Calculated properties

formula & symmetry & system & functional & remark & result & experiment \\
\hline
Sr$_3$LaMg$_4$ & P4/mmm & - & DFT (r2SCAN) & - & states at the Fermi level 0.85 per eV per atom & - \\
La$_2$AgP$_2$O & C2/m & p-type carriers & HSE06+SOC & - & Seebeck coefficient at 600 K (doping 1e+18 per cm³) 476 μV/K; Seebeck coefficient at 600 K (doping 1e+19 per cm³) 355 μV/K; Seebeck coefficient at 600 K (doping 1e+20 per cm³) 167 μV/K; Seebeck coefficient at 600 K (doping 1e+21 per cm³) 45 μV/K & - \\
Zr4InB2Se & P-6m2 & - & SevenNet-0 (machine-learned potential) & - & formation energy -0.83 eV per atom & - \\
Rb$_2$O (110)/BaSnO$_3$ (110) interface, fit 3 & - & - & r2SCAN+rVV10 & - & work of separation 0.802 J/m²; shortest distance across 2.43 Å; interface dipole -2.27 eV & - \\
Y$_2$MgCu$_2$ & P4/mbm & - & DFT (r2SCAN) & - & superconducting gap 0.49 meV; gap spread 46 %; London penetration depth 63 nm; coherence length 88 nm; Sommerfeld coefficient with phonon enhancement 23 mJ/(K² mol of formula units); states of both spins at Fermi level 1.12 per eV per atom & - \\
BaCr(PO$_4$)$_2$ & C2/m & - & r2SCAN+U & - & electrons per atom (filled shells, Ba 5p) 6.0; band centre from the valence band top (filled shells, Ba 5p) -10.46 eV; electrons per atom (filled shells, Cr 3d) 3.9; band centre from the valence band top (filled shells, Cr 3d) -3.29 eV; electrons per atom (filled shells, P 3p) 1.0; band centre from the valence band top (filled shells, P 3p) -5.36 eV & - \\
ordered Cd$_{0.125}$Zn$_{0.875}$Se & F-43m & - & DFT (r2SCAN) & - & volume 23.5 Å³ per atom & - \\
C$_{12}$H$_{10}$Cl$_2$HgN$_4$ & P-1 & - & r2SCAN+rVV10 & - & electrons per atom (filled shells, Hg 5d) 9.9; band centre from the valence band top (filled shells, Hg 5d) -5.22 eV; electrons per atom (filled shells, C 2p) 2.8; band centre from the valence band top (filled shells, C 2p) -4.68 eV; electrons per atom (filled shells, N 2p) 3.2; band centre from the valence band top (filled shells, N 2p) -4.36 eV & - \\
(NO)(BrOF$_4$) & Pnma & - & r2SCAN+rVV10 & - & energy above hull 89 meV/atom; cohesive energy 2.61 eV/atom; density 3.04 g/cm³ & - \\
Sc$_2$CuAu & Fm-3m & - & DFT (r2SCAN) & metallic, and in good metals electrons carry most of the heat & bulk over shear modulus 2.47; longitudinal sound speed 4.56 km/s; transverse sound speed 2.34 km/s; mean sound speed 2.62 km/s; Debye temperature 296 K; minimum lattice thermal conductivity 0.74 W/(m K) & - \\
Na$_2$CaZnF$_6$ & Fm-3m & - & DD-r2SCANH+SOC & - & calculated smallest direct gap 11.07 eV & - \\
Hf$_4$FeP & P4/mcc & - & DFT (r2SCAN) & - & mean Bader basin volume (Hf) 17.5 Å³; mean Bader basin volume (Fe) 18.5 Å³; mean Bader basin volume (P) 19.6 Å³ & - \\
La$_4$Al$_6$O$_{15}$ & C2/c & - & DFT (r2SCAN) & - & elastic constant (C46) 14.3 GPa & - \\
Ta$_2$WGe$_6$ & C222 & - & DFT (r2SCAN) & - & reflectance (450 nm) 55 %; reflectance (550 nm) 57 %; reflectance (633 nm) 56 %; reflectance (650 nm) 56 % & - \\
TmAgSn & P63mc & electrons & hybrid DFT (HSE06) & - & highest power factor over relaxation time (300 K) 1.5 ×10¹⁰ W/(m K² s); highest power factor over relaxation time (600 K) 5.8 ×10¹⁰ W/(m K² s); highest power factor over relaxation time (900 K) 12 ×10¹⁰ W/(m K² s) & - \\
Cd2SnSSe2 & P-3m1 & - & WC & - & reflectance at 589 nm 36.23 %; refractive index at 589 nm 2.975; extinction coefficient at 589 nm 1.691; refractive index at 193 nm 1.137; extinction coefficient at 193 nm 1.497 & - \\
Ag$_6$ScF$_{12}$ & R-3 & - & DFT (r2SCAN) & - & log moment slope with log volume 0.23; hydrostatic bulk modulus 61.4 GPa & - \\
tetragonal Fe2B & I4/mcm & - & DFT-PBEsol & - & formation energy -0.36 eV per atom & formation enthalpy -71.13 kJ/mol (298 K) \\
Ba2LaAg2 & C2/m & - & DFT (r2SCAN) & - & volume 36.7 Å³ per atom & - \\
Ti$_3$MoMn$_4$ & P4/mmm & - & DFT (r2SCAN) & - & formation energy -0.06 eV per atom & - \\
EuTiO$_3$Cl & C2/m & - & r2SCAN shifted to the HSE06 gap & - & onset of direct absorption at 1 per μm 3.12 eV; calculated onset above band gap 0.06 eV; onset of direct absorption at 10 per μm 3.24 eV; direct absorption at 589 nm 0.00 per μm; efficiency of an ideal solar cell 0.5 μm thick by direct absorption 3.2 % & - \\
GaAlSb2 & Pmm2 & - & DFT (LDA) & doubtful: it includes the strain energy of another functional's geometry & energy relative to the P-4m2 order with 22% unlike pairs 1.549 meV/atom & - \\
Ti$_3$WN$_6$ & Fdd2 & - & DFT (r2SCAN) & - & calculated band gap 0.15 eV & - \\
Na$_2$PdSe$_2$ & Cmc2$_1$ & n-type conduction & HSE06+SOC & - & Seebeck coefficient at 600 K (doping 1e+18 per cm³) -647 μV/K; Seebeck coefficient at 600 K (doping 1e+19 per cm³) -449 μV/K; Seebeck coefficient at 600 K (doping 1e+20 per cm³) -254 μV/K; Seebeck coefficient at 600 K (doping 1e+21 per cm³) -90 μV/K & - \\